{"compound": "rhombohedral zinc silicate", "space_group": "R-3, #148", "method": "r2SCAN", "Vzz(Si) [×10²¹ V/m²]": 0.54, "η of the EFG at Si": 0.93}
{"compound": "orthorhombic AuSnIrS3", "space_group": "Cmcm, #63", "method": "r2SCAN", "ρλ product along the least favorable axis [×10⁻¹⁶ Ω m²]": 101}
{"compound": "zinc-blende gallium arsenide", "system": "fluorine at the arsenic position", "method": "DD-RSH-CAM", "(2+/0) transition level above the valence band [eV]": 0.61, "(2+/0) transition level below the conduction band [eV]": 0.92, "(0/2−) transition level above the valence band [eV]": 1.52, "(0/2−) transition level below the conduction band [eV]": 0.01}
{"compound": "baddeleyite-type hafnium oxide", "system": "carbon at the oxygen position complexed with tungsten at the hafnium position", "method": "r2SCAN", "remark": "some electrons of C_O–W_Hf(-4) may be the host's own; C_O–W_Hf can rearrange into a lower defect", "(3−/4−) transition level above the valence band [eV]": 4.71}
{"compound": "CrVO3", "space_group": "R-3", "method": "r²SCAN+U", "net magnetization [μB/atom]": 0.0}
{"compound": "rhombohedral Ba3In(BO3)3", "space_group": "R-3, #148", "system": "300 K", "method": "r2SCAN", "phonon frequency below which 50% of the heat is carried for a grain size of 100 nm [1/cm]": 48, "phonon frequency below which 90% of the heat is carried for a grain size of 100 nm [1/cm]": 133}
{"compound": "triclinic C6H5Cl3Se", "space_group": "P-1, #2", "method": "r²SCAN+rVV10", "rate of change of the band gap with pressure [meV/GPa]": -115, "computed slope of Eg versus the natural logarithm of volume [eV]": 1.47, "computed volume deformation potential of the minimum direct band gap [eV]": 1.40, "B [GPa]": 12.8}
{"compound": "hexagonal YPdSn", "space_group": "P-62m, #189", "method": "r2SCAN", "single-crystal elastic constant C11 [GPa]": 169, "single-crystal elastic constant C12 [GPa]": 64.8, "single-crystal elastic constant C13 [GPa]": 80.1, "single-crystal elastic constant C33 [GPa]": 137, "single-crystal elastic constant C44 [GPa]": 58.1}
{"compound": "rhombohedral AuOF", "space_group": "R-3, #148", "system": "carbon at the oxygen position, in equilibrium with the host's decomposition products", "method": "r²SCAN with HSE06 band edges", "remark": "further charges may be stable", "defect formation energy ΔHD,q (q = 0, EF = EV) [eV]": 6.62}
{"compound": "monoclinic Si5O9Te", "space_group": "P21, #4", "method": "r2SCAN", "net magnetization [μB/atom]": 0.0}
{"compound": "orthorhombic Sc3Zn2Si3", "space_group": "Cmcm, #63", "method": "r2SCAN", "average Bader volume per Sc atom [Å^3]": 12.0, "average Bader volume per Zn atom [Å^3]": 16.4, "average Bader volume per Si atom [Å^3]": 22.3}
{"compound": "monoclinic AgAs2O6", "space_group": "C2/m, #12", "method": "r²SCAN shifted to the HSE06 gap", "nb(589 nm)": 2.93, "refractive index at 589 nm in a direction 37° from the a axis": 3.22, "refractive index (589 nm, 43° from c)": 5.41}